Calculated properties

[r²SCAN] BiTaOF6 (P21/m): net spin moment = 0.0 μ_B/atom
[r2SCAN+rVV10] orthorhombic K2PdPt2Se4 (Fmmm): net spin moment = 0.0 μ_B/atom
[r2SCAN+rVV10] NaGeI3 (R3c): net spin moment = 0.0 μ_B/atom
[HSE06] trigonal AlGeSbO6 (P312): net spin moment = 0.0 μ_B/atom
[GGA-PBEsol] tetragonal Li4BaTe3 (P4/mmm): net spin moment = 0.0 μ_B/atom
[r²SCAN] tetragonal K2CoSiO4 (I-4) (remark: the magnetic order is undecided): net spin moment = 0.0 μ_B/atom
[r²SCAN] monoclinic SrPbO2 (C2/c): net spin moment = 0.0 μ_B/atom
[r²SCAN] tetragonal YH3 (yttrium trihydride) (I4/mmm): net spin moment = 0.0 μ_B/atom
[r²SCAN] orthorhombic NaTaWS4 (Pmma): net spin moment = 0.0 μ_B/atom
[r2SCAN+rVV10] orthorhombic RbBe2CN3 (Pmma): net spin moment = 0.0 μ_B/atom
[r²SCAN] trigonal LuZr2N2 (P-3m1): net spin moment = 0.1 μ_B/atom
[r2SCAN+rVV10] tetragonal CsAgCl3 (I4/mmm): net spin moment = 0.0 μ_B/atom
[r²SCAN] orthorhombic KHgIn (Pnma): net spin moment = 0.0 μ_B/atom
[GGA-PBEsol] zinc-blende palladium hydride: net spin moment = 0.0 μ_B/atom
[r²SCAN] tetragonal HfZr4C5 (I4/m): net spin moment = 0.0 μ_B/atom
[r2SCAN+rVV10] trigonal Sr4C13P2 (P-3): net spin moment = 0.0 μ_B/atom
[r2SCAN+rVV10] hexagonal Ba4Nb2O9 (P63/m): net spin moment = 0.0 μ_B/atom
[r2SCAN+rVV10] trigonal CaBi2SnI4 (P-3m1): net spin moment = 0.0 μ_B/atom
[r²SCAN] orthorhombic V5Be2B4 (Immm): net spin moment = 0.0 μ_B/atom
[r2SCAN+rVV10] cubic BaPtCd (F-43m): net spin moment = 0.0 μ_B/atom
[GGA-PBE] orthorhombic GeS2 (germanium disulfide) (Pmc21): net spin moment = 0.0 μ_B/atom
[r2SCAN+rVV10] monoclinic In4I3Cl (Pm): net spin moment = 0.0 μ_B/atom
[r²SCAN] tetragonal LiTi2In3 (P4/mmm): net spin moment = 0.0 μ_B/atom
[HSE06] Pb2InNbO6 (R3): net spin moment = 0.0 μ_B/atom